Simulation summary

MnFeCo intermetallic [P21/m], (111) slab / r2SCAN / work function Φ 4.55 eV
YPd2Al intermetallic [P63/mmc], (10-11) slab, outermost layer half a layer of Al, subsurface Y / r2SCAN / work function Φ 3.28 eV
MgPd5Al4 intermetallic [P4/mmm], (101) slab, 8.9 Å thick film / PBEsol / work function Φ 4.25 eV
Co2FeAl intermetallic [P4/mmm], (001) slab, outermost layer Co, subsurface Fe / r2SCAN / work function Φ 4.08 eV
KEuCu2Te4 (potassium europium copper telluride) [P4mm], (001) slab, outermost layer K, subsurface Te / r2SCAN+rVV10 / work function Φ 1.65 eV
PdHg2Sn intermetallic [Cmce], (101) slab / r2SCAN+rVV10 / work function Φ 4.31 eV
Sr2LaTe3 (strontium lanthanum telluride), (11-20) slab, ~9 Å slab cut parallel to {110} of the cubic parent structure, with Ba occupying the outermost Sr sites / r2SCAN / work function Φ 2.50 eV
CdSnSbAs [Cc], (001) surface, ending in SbAs over CdSn / r2SCAN+rVV10 / work function Φ 5.03 eV
Nb11W [Immm], (001) surface, 14.7 Å film / HSE06 / work function Φ 3.48 eV
MgLa2P2 (magnesium lanthanum phosphide), (100) slab, slab thickness of about 12 Å, indexed in the ordered cell, La atoms nearest the surface replaced with Y / PBEsol / work function Φ 2.96 eV
Ta3B2 (tantalum boride) [P4/mbm], (111) slab / r2SCAN / work function Φ 4.57 eV
TaRhP [Pnma], (001) surface, 7.1 Å film / vdW-DF2 / work function Φ 4.56 eV
NdFe4Al8 intermetallic [I4/mmm], (101) slab, outermost layer NdFe2Al2, subsurface Al / r2SCAN / work function Φ 3.60 eV
YSc2Bi2Te (yttrium scandium bismuth telluride) [P63/mmc], (10-12) slab / r2SCAN / work function Φ 3.15 eV
MnFeB (manganese iron boride) [C2/m], (110) slab / r2SCAN / work function Φ 4.81 eV
Er3Co2Ge4 (erbium cobalt germanide) [C2/m], (100) slab / r2SCAN / work function Φ 3.11 eV
Hf2O (hafnium oxide) [P-31m], (11-22) slab / PBEsol / work function Φ 3.47 eV
BiSc3Te2 [Immm], (103) surface / r2SCAN+rVV10 / work function Φ 3.52 eV
NbMnSi (niobium manganese silicide) [Pnma], (101) slab / r2SCAN / work function Φ 4.11 eV
HfNb2MoC4 (hafnium niobium molybdenum carbide) [C2/m], (010) slab, 7.9 Å thick film / r2SCAN+SOC / work function Φ 3.70 eV
NaHgGe (sodium mercury germanide) [P21/c], (010) slab / r2SCAN / work function Φ 3.59 eV
Ni3Sb (nickel antimonide) [Pmmn], (100) slab, non-spin-polarized / PBEsol / work function Φ 4.77 eV
Pr3TiSb5 (praseodymium titanium antimonide) [P63/mcm], (0001) slab, outermost layer TiSb2, subsurface Pr3Sb3 / r2SCAN+rVV10 / work function Φ 4.08 eV
Pr4Bi3 [I-43d], (110) surface, ending in half a plane of Pr over Bi / r2SCAN+rVV10 / work function Φ 2.84 eV